Simulation summary

PdAu₃Zn₂ in C2/m
functional: DFT-r2SCAN
formation energy relative to the convex hull: 60 meV per atom
E_coh per atom: 3.12 eV per atom
N(EF): 0.28 per eV per atom
band value of the electronic specific heat coefficient: 4.02 mJ/(mol K²)
D_calc: 13.94 g/cc
formation enthalpy with spin-orbit coupling: -0.244 eV per atom

EuRhIrSi2 in I-4m2
functional: DFT-r2SCAN
formation energy relative to the convex hull: 0.0 meV per atom
E_coh per atom: 5.88 eV per atom
N(EF): 0.51 per eV per atom
band value of the electronic specific heat coefficient: 6.05 mJ/(mol K²)
D_calc: 9.78 g/cc
formation enthalpy with spin-orbit coupling: -1.063 eV per atom

CrPdAu₂ in Fm-3m
functional: DFT-r2SCAN
formation energy relative to the convex hull: 34 meV per atom
E_coh per atom: 3.72 eV per atom
N(EF): 0.43 per eV per atom
band value of the electronic specific heat coefficient: 4.04 mJ/(mol K²)
D_calc: 13.87 g/cc
formation enthalpy with spin-orbit coupling: -0.115 eV per atom

Ag4Zn5Ga2 in P2/m
functional: DFT-r2SCAN
formation energy relative to the convex hull: 63 meV per atom
E_coh per atom: 2.21 eV per atom
N(EF): 0.22 per eV per atom
band value of the electronic specific heat coefficient: 5.7 mJ/(mol K²)
D_calc: 8.56 g/cc